Calculated properties

[r²SCAN] ordered Rb0.5Na0.5SiH3 in Cm: conventional cell volume (20 atoms) = 330.0 Å³, volume per atom = 16.50 Å³
[r2SCAN+rVV10] Cd3Te2S in Imm2: cell volume V = 373.2 Å³, number of atoms in the cell = 12
[r²SCAN] Zr2MnLi3Se6 in C2/m: unit-cell volume = 490.8 Å³, number of atoms in the cell = 24
[r²SCAN] ordered Sr0.5Ca0.5La in R3m: unit cell volume (hexagonal axes, 12 atoms) = 532.4 Å³
[GGA-PBE] ordered In0.25Ga0.5Al0.25Sb in Cm: volume of the unit cell = 503.0 Å³, number of atoms in the cell = 16, volume per atom = 31.44 Å³
[GGA-PBE] SnV2C MAX phase in P63/mmc: conventional cell volume (8 atoms) = 109.5 Å³
[PET-OMat-S (machine-learned potential)] CaNi2Sb2 in P4/nmm: cell volume = 200.8 Å³, number of atoms in the cell = 10
[r²SCAN] Al4Fe3Re2 in C2/m: unit cell volume = 240.5 Å³, number of formula units Z = 2, volume per atom = 13.36 Å³
[r²SCAN] K2RbP in Pm-3m: unit cell volume = 651.2 Å³, number of atoms in the cell = 16, volume per atom = 40.70 Å³
[SevenNet-l3i5 (machine-learned potential)] Nb8Ta in I4/mmm: unit-cell volume (18 atoms) = 329.8 Å³
[r²SCAN] Ni3AgAl4 in P4/mmm: cell volume V (Z = 1) = 102.6 Å³
[r²SCAN] PdIrNi6 in Fm-3m: cell volume V = 375.7 Å³, number of formula units Z = 4